{"compound": "Sn2PbSi", "space_group": "R3m", "method": "r2SCAN+rVV10", "unit-cell volume (hexagonal axes) [Å³]": 390.2, "number of formula units Z": 3}
{"compound": "HoNiIn", "space_group": "P-62m", "method": "DFT (r2SCAN)", "conventional cell volume [Å³]": 176.2, "number of formula units Z": 3, "volume per atom [Å³]": 19.58}
{"compound": "Fe3Ag3O4", "space_group": "R-3m", "method": "DFT (PBEsol)", "remark": "not the ground state", "unit cell volume (hexagonal axes, 30 atoms) [Å³]": 426.7, "volume per atom [Å³]": 14.22}
{"compound": "In5GaAs3P3", "space_group": "P3m1", "method": "PET-MAD-S 1.6 (machine-learned potential)", "conventional cell volume [Å³]": 313.7, "number of atoms in the cell": 12, "volume per atom [Å³]": 26.14}
{"compound": "CoFe2O4 (cobalt ferrite)", "space_group": "F-43m", "method": "MACE-MPA-0 (machine-learned potential)", "cell volume V [Å³]": 635.7, "number of atoms in the cell": 56}
{"compound": "W2SO5", "space_group": "P4mm", "method": "DFT (r2SCAN)", "cell volume (Z = 1) [Å³]": 144.0}
{"compound": "PuSbO4(OH)2", "space_group": "P-1", "method": "DFT (r2SCAN)", "volume of the conventional unit cell (Z = 1) [Å³]": 110.8}
{"compound": "Ba2BiNbO6", "space_group": "Amm2", "method": "DFT (r2SCAN)", "volume of the conventional unit cell (20 atoms) [Å³]": 338.5, "volume per atom [Å³]": 16.92}
{"compound": "rhombohedral molybdenum diboride", "method": "hybrid DFT (HSE06)", "volume of the unit cell (hexagonal axes) [Å³]": 161.8, "number of formula units Z": 6}
{"compound": "MoAg", "space_group": "Pmma", "method": "DFT (PBEsol)", "unit-cell volume [Å³]": 63.17, "number of atoms in the cell": 4, "volume per atom [Å³]": 15.79}
{"compound": "NOF (nitrosyl fluoride)", "space_group": "P212121", "method": "optB86b-vdW", "volume of the conventional unit cell [Å³]": 174.0, "number of formula units Z": 4}
{"compound": "Cu2GaBTe4", "space_group": "I-4", "method": "PET-OMAD-S (machine-learned potential)", "unit cell volume (Z = 2) [Å³]": 384.8, "volume per atom [Å³]": 24.05}
{"compound": "MgHfO3", "space_group": "R3c", "method": "r2SCAN+U", "volume of the unit cell (hexagonal axes) [Å³]": 340.8, "number of formula units Z": 6}
{"compound": "TiMo2", "space_group": "P-3m1", "method": "DFT (r2SCAN)", "cell volume [Å³]": 47.16, "number of formula units Z": 1}
{"compound": "NbRh3", "space_group": "Pm-3m", "method": "DFT-LDA", "conventional cell volume [Å³]": 56.19, "number of atoms in the cell": 4}
{"compound": "Bi2Te3O10", "space_group": "C2/c", "method": "DFT (r2SCAN)", "unit cell volume [Å³]": 975.9, "number of atoms in the cell": 60}